Simulation summary

Within r²SCAN, Cl substituting for Se (next to 1 Sn and 2 W) in a sheet of W2SnS4Se2 (16.7% Cl) (remark: doubtful: the result may have an error that comes from the set-up or the analysis) is found to have a mean distance from the doped site to its 3 nearest neighbours of 2.669 Å.